Simulation summary

* Ge$_{2}$SeS$_{3}$ (Cm): HSE06 calculated bandgap energy 2.66 eV
* V$_{3}$Mn$_{4}$Ge (Pmmm): r2SCAN per-atom electron population of the occupied Ge(4p) states 3.4, occupied Ge 4p band centre relative to E$_{F}$ -4.09 eV
* AgTeO (P1), -3% biaxial strain parallel to (001), zero out-of-plane strain: PBEsol ⟨d$_{NN}$⟩ 2.181 Å, d$_{min}$(O–first shell) 1.903 Å, largest O–ligand distance in the first coordination shell 1.924 Å
* LaYGeSe (R3m): r²SCAN+rVV10 D(E$_{F}$) 0.14 per eV per atom
* PbSnGe$_{2}$Te$_{4}$ (R3m), temperature: 600, bands: hse06, carriers: electrons, doping: 19: AMSET without the carriers' screening of phonons (r²SCAN's bands fitted to HSE06's, with spin-orbit coupling) relative contribution of polar optical phonons to electron scattering in the pure crystal at 600 K 82 %, polar optical phonon scattering rate of electrons in the pure crystal at 600 K 45.6 per ps, n-type electrical conductivity from AMSET at a carrier density of 10¹⁹ cm⁻³ and T = 600 K 245 S/cm, n-type Seebeck coefficient S (10¹⁹ cm⁻³, 600 K, AMSET) -285 μV/K
* CuCoZrS$_{4}$ (Imma), holes: r²SCAN + SOC (remark: The undoped crystal's own electrons and holes change the coefficient by 10 μV/K or more up to 10¹⁸ per cm³ at 300 K, up to 10²⁰ at 600 K and up to 10²⁰ at 900 K, and the second set's often at heavier doping and lower temperature too. Those values, of which some even have their sign reversed, hang on the gap, and on giving electrons and holes the same relaxation time. r2SCAN usually makes a gap too narrow) thermopower S with 1e+18 carriers/cm³ at 600 K -22 μV/K, thermopower S with 1e+19 carriers/cm³ at 600 K 116 μV/K, thermopower S with 1e+20 carriers/cm³ at 600 K 280 μV/K, thermopower S with 1e+21 carriers/cm³ at 600 K 120 μV/K
* Hf$_{5}$Ge$_{3}$P (P6$_{3}$/mcm): r2SCAN 5d-projected local density of states at the Fermi level per eV per hafnium atom 0.50, 4s-projected local density of states at the Fermi level per eV per germanium atom 0.005, 4p-projected local density of states at the Fermi level per eV per germanium atom 0.082, 3p-projected local density of states at the Fermi level per eV per phosphorus atom 0.17
* Co2FeSi (Fm-3m), (331) surface: r²SCAN+rVV10 work function Φ 4.45 eV
* Nb$_{2}$Ni$_{3}$Si Laves phase: r2SCAN formation energy -0.50 eV atom⁻¹
* K$_{2}$CeNp$_{2}$S$_{6}$ (C2/m): r²SCAN+rVV10 volume 29.0 Å³ per atom
* Ca$_{2}$Zn$_{3}$Al$_{4}$Sn (P$\bar{4}$m2): r2SCAN reflectance at 450 nm 65 %, reflectance at 550 nm 58 %, reflectance at 633 nm 59 %, reflectance at 650 nm 58 %
* Ca$_{4}$Ga$_{4}$Al$_{2}$O$_{12}$(O$_{2}$) (C2): r2SCAN separation between the STH level and the top of the valence band 2.90 eV, self-trapping energy E$_{ST}$ of a hole 1.43 eV
* K$_{2}$GeSe$_{4}$ (P2$_{1}$/c): derived from AMSET without the carriers' screening of phonons (r²SCAN's bands fitted to HSE06's, with spin-orbit coupling), and from the phonons' Boltzmann equation (r²SCAN+rVV10) dimensionless figure of merit at 600 K, optimized over hole concentration, with the phonon thermal conductivity scaled from 300 K 0.106
* MgY2CoO6 (R-3), (11-20) surface, 10.8 Å film: r²SCAN+rVV10 maximum site-projected spin moment 2.121 μ_B
* YCoGa$_{5}$ (P4/mmm): r2SCAN EFG tensor eigenvalue V$_{zz}$ for Y -0.41 ×10²¹ V/m², yttrium electric field gradient (EFG) asymmetry parameter 0.00
* Ca$_{3}$Pt$_{7}$Si$_{2}$ (R$\bar{3}$m): r2SCAN Bader partial charge averaged over Ca sites 1.44 e, Bader partial charge averaged over Pt sites -1.04 e, Bader partial charge averaged over Si sites 1.47 e
* YPtAs (P63/mmc): r2SCAN net magnetic moment μ 0.00 μB/atom
* NiAl(110) on top of trigonal La$_{2}$O$_{3}$(01$\bar{1}$1): r²SCAN+rVV10 minimum atom–atom distance between film and substrate 1.85 Å, interface dipole potential 2.27 eV
* HfTa$_{4}$Ir$_{5}$ (P4/mmm), (110) surface plane, thickness t = 6.1 Å: HSEsol DOS near E$_{F}$ (about ±0.2 eV) 0.628 states/eV per atom
* SrLaPd2Sb2 (P63/mmc): r²SCAN+rVV10 imaginary part of the dielectric constant due to interband transitions at 3 eV 7.9, imaginary part of the dielectric constant due to interband transitions at 5 eV 7.4
* Heusler FeCo$_{2}$Ge, Al substituting for Ge, 1 out of 8: r2SCAN DOS near E$_{F}$ (about ±0.4 eV) 0.203 states/eV per atom, spin polarization around the Fermi energy 50.30 %, total spin moment per cell 47 μ_B, maximum site-projected spin moment 3.120 μ_B
* CsSbO$_{3}$ (R$\bar{3}$): r²SCAN+rVV10 average atomic basin volume of cesium from Bader analysis 32.8 Å3, average atomic basin volume of antimony from Bader analysis 9.7 Å3, average atomic basin volume of oxygen from Bader analysis 16.0 Å3
* Cr$_{3}$Hf$_{2}$Ta$_{3}$C$_{8}$ (P2/m): vdW-DF2 net magnetic moment μ 0.30 μB/atom
* La$_{6}$Ge$_{3}$I$_{5}$ (P$\bar{1}$), neutral vacancy on the I sublattice (site 1 of 3), 28-atom cell, μ$_{i}$ = μ$_{i}$(pure element): HSE06 (remark: doubtful: it includes the strain energy of another functional's geometry) formation energy 3.62 eV